First-principles data

formula  symmetry  case  functional  energy of adsorption of CO from the D4-corrected HSE06 hybrid functional [eV]
hexagonal GeSb4Te7  P-3m1  (10-13) surface  the study of adsorption in HSE06+D4 (starting from r2SCAN+D4's structures)  -0.13